First-principles data

[MACE-MPA-0 (machine-learned potential)] Au5Se (P-62m): volume of the conventional unit cell (Z = 1) = 112.5 Å³
[PBE] K4ZnP2 (No. 166): volume of the conventional unit cell (hexagonal axes, Z = 3) = 727.9 Å³, volume per atom = 34.66 Å³